formula, symmetry, case, functional, remark, result
ErAs(100)/ScAs(100), -, -, r2SCAN+rVV10, -, work of interfacial separation 0.783 J/m2; minimum distance across the interface d_min 2.80 angstrom; contact potential difference Φ(film) − Φ(substrate) -0.244 eV
KCo₅S₈, C2/m, -, r²SCAN, -, mean atomic volume 16.1 Å^3/atom
Zr₃SSe₃Te₂, P3m1, -, LDA, -, mean atomic volume 24.6 Å^3/atom
a-Zr₀.₇₅La₀.₁₇Hf₀.₀₈O₁.₉₁₅, -, -, r2SCAN with HSE06's shift, a learned potential made the glass, calculated band gap energy by the Tauc method 5.164 eV; refractive index n at λ = 633 nm 2.162
ScNi₅, P6/mmm, -, r²SCAN, -, resistivity–mean free path product along the worst axis 11.4 ×10⁻¹⁶ Ω m²; degree of spin polarization of the current 8 %
KAgCdSeS, P-1, -, optB88-vdW, doubtful: the cell and its end members may not have kept one structure, mixing enthalpy with respect to P2/c KAgCdSe₂ and P2/c KAgCdS₂ -0.83 meV per atom
Fe₃Al(110) on AlGaAs₂(100) [zincblende (110)], -, -, r2SCAN+rVV10 with HSE06 band edges, this method failed a lab check: a barrier's change between two metals on one substrate, Schottky barrier Φn 0.56 eV; Schottky barrier Φp 1.19 eV
RbNaSiF6, P312, -, r2SCAN shifted to the HSE06 gap, -, threshold energy for direct absorption of 1 per micrometer 9.70 eV; calculated onset–gap separation (E_onset − E_gap) 0.70 eV; threshold energy for direct absorption of 10 per micrometer 10.17 eV; 589 nm absorption coefficient due to k-conserving transitions 0.00 per μm; η_max of an ideal 0.5 μm thick solar cell (direct transitions only) 0.0 %
YMg2Pd4Sn, R-3m, -, r²SCAN, -, N(EF) 0.27 per eV per atom
CsLi₂BS₃, Pnma, -, r²SCAN, -, first moment of the normalized cesium partial phonon density of states 47 cm⁻¹; first moment of the normalized lithium partial phonon density of states 337 cm⁻¹; first moment of the normalized boron partial phonon density of states 631 cm⁻¹; first moment of the normalized sulfur partial phonon density of states 224 cm⁻¹
PuTaO6, C2/m, -, r2SCAN+U, -, Pu spin moment magnitude (with SOC) 1.12 μ_B
Zr₂Nb₂CN, P3m1, -, PBEsol+DMFT, -, calculated band gap 0.00 eV
Y₂NiZnSi₂, Pmm2, at 2.5 gigapascals, PET-OMat-S (machine-learned potential), -, mean atomic volume 18.5 Å^3/atom
LaNi₁₂B₆, Cmc2₁, -, r²SCAN, -, mean Bader charge on lanthanum atoms 1.68 e; mean Bader charge on nickel atoms 0.01 e; mean Bader charge on boron atoms -0.29 e
KBS2, R-3c, -, r²SCAN, -, E_above_hull 0.0 meV per atom; energy of cohesion 4.26 eV/atom; volumetric mass density 1.90 g/cm^3
BaThFe₆Ir₂Sb₂₄, R-3, "(3-1-24) facet, spin-restricted", r²SCAN, may be polar, specific surface energy 1.03 J/m2